First-principles data

Formula & Symmetry & Theory & Unit-cell volume [Å³] & Number of formula units Z \\
\hline
Y3Sn4 & Cmcm & r²SCAN & 768.0 & 4 \\